Computed values

Task: estimate the HSE06 result for rhombohedral CrFe₃O₆ [R3̄, rhombohedral].
Answer: unit-cell volume (hexagonal axes, 60 atoms) 596.4 Å³

Q: What does r2SCAN give for Li2CaSiO4 [Pmc21]?
A: The unit cell volume is 335.0 Å³ and the number of atoms in the cell is 32.

Task: estimate the r2SCAN+U result for triclinic Cu₇MgO₂₀Y₈ [P1, triclinic].
Answer: cell volume (36 atoms) 471.6 Å³ and volume per atom 13.10 Å³

Q: What does B3LYP give for orthorhombic In₂Te₃ (indium(III) telluride) [Imm2, orthorhombic]?
A: The unit-cell volume is 407.9 Å³ and the number of atoms in the cell is 10.

Task: estimate the PBEsol result for hexagonal PtScSn [P6̄2m, hexagonal].
Answer: unit cell volume 172.0 Å³ and number of atoms in the cell 9

Task: estimate the rVV10 result for In2Ga2Se3Te [Pm].
Answer: conventional cell volume 474.1 Å³ and number of formula units Z 2

Q: What does r2SCAN+rVV10 give for monoclinic Cl₇NPTa [P2₁/c, monoclinic]?
A: The cell volume is 1008 Å³ and the number of atoms in the cell is 40.

Q: What does HSE03 give for KVF2Cl2 [P4/mmm]?
A: The unit-cell volume is 123.5 Å³ and the number of formula units Z is 1.

Task: estimate the r2SCAN result for monoclinic NPSr₂ [Cm, monoclinic].
Answer: unit cell volume (16 atoms) 428.4 Å³

Task: estimate the PBEsol result for fluorite-type LaH2 [Fm-3m].
Answer: volume of the conventional unit cell (12 atoms) 174.8 Å³ and volume per atom 14.57 Å³

Task: estimate the PBE result for cubic Rb₂PtI₆ (rubidium hexaiodoplatinate) [Fm3̄m, cubic].
Answer: unit-cell volume (36 atoms) 1539 Å³

Q: What does HSE06 give for Li15Lu16AuO32 [Cm]?
A: The cell volume (Z = 2) is 1524 Å³.

Task: estimate the r2SCAN+rVV10 result for orthorhombic AgNa₃S₂ [Ibam, orthorhombic].
Answer: unit cell volume 543.6 Å³, number of atoms in the cell 24 and volume per atom 22.65 Å³

Task: estimate the r2SCAN result for orthorhombic Au₅Ca₆In [Cmmm, orthorhombic].
Answer: volume of the conventional unit cell (24 atoms) 581.8 Å³

Task: estimate the PET-OMat-S (machine-learned potential) result for tetragonal AgAsAuMnTe₄ [I4̄, tetragonal].
Answer: conventional cell volume 509.8 Å³ and number of atoms in the cell 16

Task: estimate the r2SCAN result for Ca3PN3 [P4/mmm].
Answer: unit cell volume (Z = 1) 106.9 Å³

Task: estimate the r2SCAN+rVV10 result for trigonal MnSb₂O₆ (manganese antimonate) [P3̄1m, trigonal].
Answer: volume of the unit cell 107.9 Å³ and number of formula units Z 1

Task: estimate the r2SCAN result for Rh2FeIn [P4/mmm].
Answer: cell volume V 59.80 Å³ and number of formula units Z 1

Task: estimate the r2SCAN result for Zr4WMo3B4N4 [Pmm2].
Answer: unit cell volume 179.0 Å³ and number of atoms in the cell 16

Task: estimate the HSE06 result for monoclinic Br₃ClFrK₂Rb [Pm, monoclinic].
Answer: volume of the unit cell 325.8 Å³ and number of atoms in the cell 8

Q: What does WC give for HfRuIrAl [F-43m]?
A: The cell volume is 242.8 Å³ and the number of atoms in the cell is 16.

Task: estimate the RPBE result for marcasite-type RuAs2 [Pnnm].
Answer: unit cell volume (Z = 2) 104.7 Å³ and volume per atom 17.46 Å³

Q: What does optB86b-vdW give for trigonal SiP (silicon phosphide) [P3̄m1, trigonal]?
A: The conventional cell volume (Z = 2) is 82.11 Å³ and the volume per atom is 20.53 Å³.

Task: estimate the r2SCAN+rVV10 result for Sr2NF [R-3m].
Answer: volume of the unit cell (hexagonal axes) 222.4 Å³ and number of atoms in the cell 12